Computed values

In4Se3S (space group P6_3mc)
functional: r2SCAN+rVV10
volume of the unit cell (16 atoms): 459.2 Å³
volume per atom: 28.70 Å³

MgNb4O10 (space group P1)
functional: r²SCAN
volume of the unit cell (Z = 1): 177.2 Å³

cristobalite-type boron arsenate
functional: r²SCAN
conventional cell volume (Z = 2): 137.2 Å³
volume per atom: 11.43 Å³

BaTiPb2O6 (space group P4mm)
functional: GGA-PBEsol
cell volume: 145.0 Å³
number of atoms in the cell: 10

Rb2CuBi (space group Cmcm)
functional: r²SCAN
unit cell volume: 610.0 Å³
number of atoms in the cell: 16
volume per atom: 38.12 Å³

La4Cr4O11 (space group Pm)
functional: r2SCAN+U
conventional cell volume: 235.6 Å³
number of atoms in the cell: 19
volume per atom: 12.40 Å³

Pb2ZrTiO6 (PZT 50/50) (space group I4/m)
functional: GGA-PBEsol
conventional cell volume (20 atoms): 259.6 Å³

Mg2AgInS4 (space group Cm)
functional: GGA-PBEsol
unit-cell volume: 369.8 Å³
number of formula units Z: 2
volume per atom: 23.11 Å³